Formula  Space group  Case  Method  Remark  Result
PbSr(110) slab  Cmcm  Sr termination above Pb  r2SCAN  -  outer atoms move out from slab middle (Sr) -0.35 Å
AlMnLa3Se7  P6_3  -  r²SCAN+rVV10  -  energy above hull 0.0 meV/atom; cohesive energy 5.11 eV/atom; density 5.68 g/cm³
SnFe2TlCl8  P1  -  r²SCAN+U+rVV10  -  other spins edge below the valence band top 0.57 eV; other spins edge above the conduction band bottom 1.59 eV
CuScY2  Pnma  -  r2SCAN  -  electrons per atom (filled shells, Y 4d) 2.2; band centre from the Fermi level (filled shells, Y 4d) -1.26 eV; electrons per atom (filled shells, Sc 3d) 1.7; band centre from the Fermi level (filled shells, Sc 3d) -1.01 eV; electrons per atom (filled shells, Cu 3d) 9.6; band centre from the Fermi level (filled shells, Cu 3d) -3.39 eV
Pt2NiCo8  Cm  -  SOGGA  -  density of states within about 0.4 eV of the Fermi level 1.135 states/eV per atom; spin polarisation near the Fermi level -64.07 %; largest spin moment on one atom 1.754 μB
SnMg2SiAs4  I-4  -  PET-OMAD-S (machine-learned potential)  -  volume 25 Å³ per atom
NbTaAg6S8  P-4m2  neutral S-site vacancy (V_{S}) (next to 3 Ag and 1 Nb), 32-atom cell, μ_i = μ_i(pure element)  HSE06  doubtful: it includes the strain energy of another functional's geometry  formation energy 2.5 eV
Sr3Si2P4  C2/c  at T = 300 K  r²SCAN+rVV10  -  median free path (heat carriers) 59 nm; median speed (heat carriers) 2.8 km/s; median lifetime (heat carriers) 18 ps